DFT results

At the r2SCAN with HSE06 band edges level, interstitial Ru in α-Al2O3 (R-3c) (remark: further charges may be stable) shows a zero phonon line (hole capture at charge +1) of 5.49 eV, a relaxation energy (hole capture at charge +1) of 1.67 eV, a mean phonon energy (hole capture at charge +1) of 80 meV, a lower bound on the Huang Rhys factor (hole capture at charge +1) of 21.0, a classical barrier to nonradiative capture (hole capture at charge +1) of 2.18 eV and an emission peak if radiative (hole capture at charge +1) of 3.82 eV. At the r2SCAN+rVV10 level, Ca4 Na3 O15 P3 Te1 (P6₃) shows a volume of 13.0 Å³ per atom. According to r2SCAN meta-GGA, Cu1 Pd1 Sr6 (R-3) has a volume of 44.2 Å³ per atom. According to r2SCAN+rVV10, BaSrTi₂O₆(100) [perovskite (110)] covered by KZnF₃(110), coincidence cell 2 has a work of separation of 2.16 J/m², a shortest distance across of 1.97 Å and an interface dipole of 0.504 eV. At the SOGGA level, lead antimonate (Pb₂Sb₂O₇) (C2/m) shows a lowest optical phonon at the zone centre (negative if imaginary) of 52.33 cm⁻¹, a mean electronic relative permittivity of 5.209 and a long-wavelength refractive index (mean over directions) of 2.282. At the r2SCAN meta-GGA level, CaMg3Ga2 (C2/m) shows a volume of 22.8 Å³ per atom. According to r2SCAN meta-GGA, Mn1 Mo4 Nb5 (P4/mmm) (remark: metallic, and in good metals electrons carry most of the heat) has a bulk over shear modulus of 2.81, a longitudinal sound speed of 5.56 km/s, a transverse sound speed of 2.73 km/s, a mean sound speed of 3.07 km/s, a Debye temperature of 359 K and a minimum lattice thermal conductivity of 0.95 W/(m K). At the r2SCAN meta-GGA level, Ag1 Ca4 Rh1 (C2/c) shows a permittivity at 633 nm (ε1) of -7.3 and a permittivity at 633 nm (ε2) of 9.4. At the r2SCAN meta-GGA level, Ag1 Ca1 F6 In1 (P4₂nm) shows an electron Frohlich coupling of 3.96, an electron polaron binding of 172 meV, an electron polaron mass of 1.4 m_e and a mean longitudinal polar phonon of 41 meV. At the r2SCAN+rVV10 level, Si(110) covered by Gd₂Sn₂O₇(110) shows a work of separation of 1.79 J/m², a shortest distance across of 1.64 Å and an interface dipole of -0.73 eV. According to HSE06 + SOC, CB electrons in NaCl-type rubidium hydride has a highest power factor over relaxation time (300 K) of 12 ×10¹⁰ W/(m K² s), a highest power factor over relaxation time (600 K) of 33 ×10¹⁰ W/(m K² s) and a highest power factor over relaxation time (900 K) of 60 ×10¹⁰ W/(m K² s). At the r2SCAN+rVV10 level, Cd4 Ge3 Mg2 (Immm) shows a net moment of 0.00 μB per atom. According to r2SCAN meta-GGA, Al1 Pd1 Sr1 Zn2 (Imm2) has an absorption of a small sphere in water (400 to 700 nm) of 26 μm²/μm³ and an absorption of a small sphere in water (700 to 1350 nm) of 3.2 μm²/μm³. According to r2SCAN meta-GGA, Ge3 La1 Ti1 (P6₃/mmc) (remark: metallic, and in good metals electrons carry most of the heat) has a bulk over shear modulus of 1.44, a longitudinal sound speed of 5.32 km/s, a transverse sound speed of 3.19 km/s, a mean sound speed of 3.53 km/s, a Debye temperature of 385 K and a minimum lattice thermal conductivity of 0.87 W/(m K). According to HSE06 hybrid DFT, Ga8BiAs7 (F-43m) has a calculated band gap of 0.57 eV. According to r2SCAN meta-GGA, the Cu1 Ti1 V1 (110) surface (P4/nmm) has a work function of 4.25 eV. According to r2SCAN meta-GGA, Ag3 Mg5 (I4/mcm) has an elastic constant (C11) of 120 GPa, an elastic constant (C12) of 40.0 GPa, an elastic constant (C13) of 19.4 GPa, an elastic constant (C33) of 140 GPa, an elastic constant (C44) of 20.6 GPa and an elastic constant (C66) of 38.7 GPa. According to r2SCAN+rVV10, the (120) surface of SnO (Pmn21) (ending in O over Sn) has an outer atoms move out from slab middle (O) of -0.42 Å. At the r2SCAN meta-GGA level, Pa7 Tl1 (Fm-3m) shows an absorption of a small sphere in water (400 to 700 nm) of 9.7 μm²/μm³ and an absorption of a small sphere in water (700 to 1350 nm) of 2.6 μm²/μm³. According to r2SCAN meta-GGA, Cu1 Mg4 Pd1 (I422) has a calculated band gap of 0.00 eV. According to HSE06 hybrid DFT, Mn1 O6 Sr2 Ta1 (P2₁/c) has a sizes of the largest moments within atomic spheres (Mn) of 3.31 μB. At the HSE06 hybrid DFT level, C3 P1 Zr4 (R-3m) shows a volume of 14.2 Å³ per atom. At the r2SCAN+SOC level, Ba1 Cd1 Pt4 (F-43m) shows a volume of 19.5 Å³ per atom. At the HSE06 hybrid DFT level, C1 N1 (Pnnm) shows a longest distance from N to its first shell of neighbours of 1.467 Å. At the r2SCAN+rVV10 level, C₄H₄N₂S₂ (P2₁/c) shows an electron density of states mass of 6.2 m_e, an effective density of conduction states at 300 K of 3.9e+20 per cm³, a distance to the next conduction band of 0.00 eV, a hole mass of 7.6 m_e, a hole density of states mass of 15 m_e and an effective density of valence states at 300 K of 1.5e+21 per cm³. According to r2SCAN meta-GGA, a (100) slab of zirconium monogermanide (ZrGe) (P2₁3) has a work function of 4.37 eV. According to r2SCAN meta-GGA, O1 Zr2 (P-3m1) has a net moment of 0.00 μB per atom. At the r2SCAN meta-GGA level, CaBi2TaO8 (Cmmm) shows a reflectance (450 nm) of 21 %, a reflectance (550 nm) of 18 %, a reflectance (633 nm) of 15 % and a reflectance (650 nm) of 14 %. At the DFT-LDA level, Cr5 Fe1 (Cmmm) shows a calculated band gap of 0.00 eV. At the r2SCAN meta-GGA level, B1 In1 Ti3 (Pm-3m) shows a volume of 16.1 Å³ per atom. According to r2SCAN+U shifted to the HSE06 gap, O10 P2 Pb1 V2 (P2₁/c) has a refractive index at long wavelengths of 1.89, an electronic permittivity of 3.56, a refractive index at 589 nm of 1.92, a birefringence at long wavelengths of 0.085, a birefringence at 589 nm of 0.094 and a Abbe number of 35. According to r2SCAN meta-GGA, Ag2 Au1 Pd9 (P4/mmm) has a sizes of spin moments (with spin-orbit coupling, Pd) of 0.20 μB and a net spin moment (with spin-orbit coupling) of 1.76 μB per formula unit.